Calculated properties

CAM-B3LYP predicts that CsAgO (space group I4/mmm) has a conventional cell volume (24 atoms) of 679.5 Å³.
MS0 gives Cd₂Ir (space group Fm-3m) a cell volume (Z = 4) of 250.2 Å³.
r2SCAN meta-GGA gives TiPd4Al (space group C2/m) a unit cell volume (Z = 2) of 177.8 Å³.
SevenNet-l3i5 (machine-learned potential) predicts that As₂HfMg (space group I-42d) has a volume of the unit cell (16 atoms) of 448.9 Å³.
DFT-LDA predicts that IrO₄Ta (space group P2₁/c) has a unit cell volume of 118.6 Å³ and a number of atoms in the cell of 12.
optB88-vdW predicts that BLi (space group P6₃/mmc) has a volume of the unit cell of 43.33 Å³ and a number of atoms in the cell of 4.
HSE06 hybrid DFT gives CaCdOS (space group Pmm2) a volume of the conventional unit cell of 146.8 Å³ and a number of atoms in the cell of 8.
PET-OMAD-S (machine-learned potential) predicts that Ag₄Sb₄Sr (space group I4/m) has a unit cell volume of 449.2 Å³ and a number of atoms in the cell of 18.
DFT (PBEsol) predicts that Ag₂NiPd₆Sn₃ (space group C2/m) has a volume of the conventional unit cell of 378.9 Å³ and a number of formula units Z of 2.
r2SCAN meta-GGA gives Li2Mg7H8Te4 (space group I-4) a volume of the conventional unit cell of 835.0 Å³ and a number of formula units Z of 2.
r2SCAN+U gives Ba2BiFeO6 (space group Fm-3m) a volume of the conventional unit cell (40 atoms) of 564.8 Å³.
HISS predicts that cubic NbO₆Pb₂Sc has a cell volume V (Z = 4) of 528.5 Å³.
PET-OMat-S (machine-learned potential) predicts that S₂Si (space group P3₂21) has a unit cell volume of 200.2 Å³, a number of formula units Z of 3 and a volume per atom of 22.25 Å³.
r2SCAN meta-GGA gives GdNi₇O₁₂ (space group Im-3) a unit cell volume (40 atoms) of 367.2 Å³.
PET-MAD-S 1.6 (machine-learned potential) gives Au₄BrN (space group I-4m2) a unit cell volume of 228.8 Å³, a number of atoms in the cell of 12 and a volume per atom of 19.06 Å³.
DFT (PBEsol) gives BaHSI (space group P63mc) a unit-cell volume of 258.5 Å³ and a number of atoms in the cell of 8.
DFT-LDA gives 2H-Te₂V a volume of the conventional unit cell (Z = 2) of 139.7 Å³.
r2SCAN meta-GGA gives AlIn₃N₄ (space group Pc) a unit-cell volume of 226.3 Å³ and a number of formula units Z of 2.
DFT-LDA gives Ag₂Br₆Sn (space group Fm-3m) a unit cell volume of 973.5 Å³ and a number of atoms in the cell of 36.
r2SCAN+U predicts that Na4CuMn5O10 (space group P-1) has a cell volume V (20 atoms) of 213.8 Å³.
r2SCAN meta-GGA gives Pt₃Sb₄Zr₃ (space group I-43d) a unit-cell volume (Z = 4) of 843.2 Å³ and a volume per atom of 21.08 Å³.
revPBE gives titanite-type CaO₅Si₂ a unit cell volume (32 atoms) of 338.2 Å³.
r2SCAN meta-GGA gives mixed-valence perovskite AuCl₃Cs a cell volume V of 611.2 Å³, a number of formula units Z of 4 and a volume per atom of 30.56 Å³.
r2SCAN meta-GGA predicts that YPd2Ga2 (space group I4/mmm) has a unit-cell volume of 181.8 Å³ and a number of formula units Z of 2.
r2SCAN meta-GGA gives Cr₃Ir₇ (space group C2/m) a unit-cell volume of 276.0 Å³ and a number of atoms in the cell of 20.
r2SCAN meta-GGA gives Bi₄Pb₇Se₂Te₁₁ (space group P-1) a cell volume (24 atoms) of 866.6 Å³.
r2SCAN meta-GGA gives Co₂NiRu₃ (space group P3m1) a unit cell volume (Z = 1) of 74.06 Å³.
r2SCAN meta-GGA predicts that AgCu₂Mg (space group P4mm) has a unit-cell volume of 1145 Å³ and a number of atoms in the cell of 76.
r2SCAN meta-GGA predicts that Zr3S2 (space group P-62m) has a cell volume (Z = 1) of 100.0 Å³ and a volume per atom of 20.00 Å³.
r2SCAN+U predicts that Cs₂NiO₄Tl (space group Cmc2₁) has a cell volume V of 677.4 Å³ and a number of formula units Z of 4.
r2SCAN meta-GGA predicts that GeMo₃Si₅ (space group I4mm) has a cell volume of 245.3 Å³ and a number of atoms in the cell of 18.
r2SCAN meta-GGA gives GaPd₄Sc₅ (space group P4/mmm) a cell volume of 180.4 Å³ and a number of atoms in the cell of 10.